Computed values

Calculations on Ga3S4 (space group Fd-3m) with r2SCAN with the coupling to phonons yield a γ (r2SCAN, with SOC correction if any) of 6.12 mJ/(mol K²). Calculations on Dy<sub>6</sub>FeSb<sub>2</sub> (space group P-62m) with r2SCAN+rVV10 (remark: 4f levels left out) yield a computed band gap E<sub>g</sub> of 0.0 eV. Calculations on CoNi<sub>2</sub>Pt (space group Cm) with r²SCAN yield a net magnetization of 0.91 T and a spin polarization P at the Fermi energy of -69 %. With HSE06, we obtain for double perovskite Ba<sub>2</sub>YMoO<sub>6</sub>(1 1 0) (8.8 Å thick layer) a computed band gap E<sub>g</sub> of 0.0 eV. Calculations on SrAu4Sn (space group F-43m) with HSE06 (remark: doubtful: it includes the strain energy of another functional's geometry) yield a ΔE<sub>f</sub> of -0.4 eV/atom. With r2SCAN+SOC, we obtain for β-hafnium nitride bromide a valence-band spin-splitting energy of 0.00 meV, a linear-in-k valence-band spin-splitting parameter of 0.00 eV Å, a conduction-electron spin splitting of 0.00 meV and a k-linear conduction-band spin-splitting coefficient of 0.00 eV Å. Calculations on C40H34N4 (space group P-1) with r2SCAN+rVV10 shifted to the HSE06 gap yield a computed onset energy in excess of the band gap E<sub>g</sub> of 0.00 eV, a threshold energy for direct absorption of 10 per micrometer of 1.87 eV and a η<sub>max</sub> of an ideal 0.5 μm thick solar cell (direct transitions only) of 26.2 %. With r2SCAN+rVV10, we obtain for C2/c Cu6Sn5(001) on Fd-3m HfMo2(110) an ideal work of separation of 3.60 J/m^2, a closest atomic contact across the interface of 2.56 Å and a ΔΦ (Cu<sub>6</sub>Sn<sub>5</sub> relative to HfMo<sub>2</sub>) of 0.38 eV.